First-principles data

Crystal & Space group & System & Theory & Remark & VBM depth below vacuum [eV] \\
\hline
perovskite Mn$_2$CrSbO$_6$ & - & (011)-oriented surface & r2SCAN & - & 4.73 \\
Ba$_3$Mn$_2$IrO$_9$ & R$\bar{3}$m & (10$\bar{1}$1)-oriented surface, terminated by Ba over O, from the bulk band edges & r2SCAN & - & 3.80 \\
Ca$_4$GeSe$_5$ & I4 & (130)-oriented surface, terminated by Ca$_4$GeSe$_5$ over Ca$_4$GeSe$_5$, from the bulk band edges & r2SCAN+rVV10 & - & 4.72 \\
KNdW2O8 & C2/m & (11-1) surface, ending in O over O, O and WO2, from the bulk band edges & r2SCAN & 4f levels left out & 7.08 \\
Na2BeGeO4 & P21/c & (102) surface, ending in NaO over Na, from the bulk band edges & HSE06 & - & 6.83 \\
Al$_2$GeTe & I$\bar{4}$2d & (110)-oriented surface & r2SCAN & - & 5.04 \\
SbAsTe$_3$ & C2/m & (100)-oriented surface & r2SCAN+rVV10 & - & 4.84 \\
LaFeGe$_2$O$_7$ & P2$_1$/c & (100)-oriented surface & r2SCAN+U & - & 7.15 \\
LiAlH4 & P21/c & (11-1) surface & r2SCAN & - & 6.30 \\
Cu2ZrF8 & I222 & (001) surface, ending in 2 F over Cu and 2 F, from the bulk band edges & HSE06 & - & 9.77 \\
BaFeN2 & Cmce & (110) surface, ending in BaN over N, from the bulk band edges & HSE06 & - & 3.74 \\
ordered Hf$_{0.75}$Ti$_{0.25}$Se$_2$ & R$\bar{3}$m & two-dimensional crystal, 2-layer stack & HSE06+D3 & - & 5.91 \\
Sr6YAl(BO3)6 & R-3 & (3-2-12) surface & r2SCAN & - & 5.28 \\
C$_{12}$H$_{12}$HoNaO$_{12}$ & C222$_1$ & (021)-oriented surface, terminated by HO (out of CHO$_2$) over O, half a plane of O, CO (out of CHO$_2$) and C$_2$H$_2$, from the bulk band edges & HSE06 & 4f levels left out & 7.51 \\
ordered Sn$_{0.25}$Ge$_{0.75}$B$_3$ & Imm2 & (010)-oriented surface & r2SCAN & - & 4.22 \\
CsCu$_5$Se$_3$ & Pmma & (101)-oriented surface, terminated by Cu over Se, from the bulk band edges & HSE06 & - & 4.17 \\